Ta2O5 (tantalum pentoxide) (Cm) by r2SCAN => electronic permittivity 4.83, ionic permittivity 23.8, refractive index 2.20, birefringence 0.197, reflectance below the gap 0.140, electronic polarisability 12.0 Å³ per formula unit; vs lab value: Ta2O5 (phase not stated): electronic permittivity = 4.84 (from refractive index squared), refractive index = 2.28 (at 400 nm)
chalcopyrite TlCuS2 (I-42d) by r2SCAN => states at Fermi level with spin-orbit coupling 0.006 per eV per atom
spodiosite-type Ca2(AsO4)Cl by r2SCAN => rms displacement at 298 K (Ca, a) 0.092 Å, rms displacement at 298 K (Ca, b) 0.082 Å, rms displacement at 298 K (Ca, c) 0.096 Å, rms displacement at 298 K (As, a) 0.070 Å, rms displacement at 298 K (As, b) 0.069 Å, rms displacement at 298 K (As, c) 0.071 Å
ordered K0.5Na0.5PbCl3 (R3) by r2SCAN+rVV10 => calculated least direct gap 3.88 eV, calculated band gap with spin-orbit coupling 2.72 eV